DFT results

Ti8FeCo3In4 (P1)
functional: HSE03
remark: doubtful: it includes the strain energy of another functional's geometry
alloy formation enthalpy from the C2/m parent compounds Ti$_{2}$CoIn and Ti$_{2}$FeIn: 8.215 meV atom⁻¹